DFT results

r²SCAN gives orthorhombic Na2PtS2 (Cmc2_1, no. 36) a mean atomic volume of 20 Å3/atom.
r²SCAN gives tetragonal Co3Rh4Cd (P4/mmm, no. 123) a mean atomic volume of 14 Å3/atom.
r2SCAN+rVV10 gives monoclinic Y4CdCl12 (C2/m, no. 12) a mean atomic volume of 25 Å3/atom.
r2SCAN+U+rVV10 gives monoclinic RbNaMn2O4 (P2_1, no. 4) a mean atomic volume of 13 Å3/atom.
PET-OMat-S (machine-learned potential) gives B4 MgSe (at 6 GPa) a mean atomic volume of 24 Å3/atom.
r²SCAN predicts that cubic PdCd4 (Im-3m, no. 229) has a mean atomic volume of 24 Å3/atom.
PBE predicts that orthorhombic Ag2Na2Cl3Br (Pmm2, no. 25) (+2.4% biaxial strain in the (001) plane) has a mean atomic volume of 24 Å3/atom.
r²SCAN gives rhombohedral LuMnSb (R3m, no. 160) a mean atomic volume of 23 Å3/atom.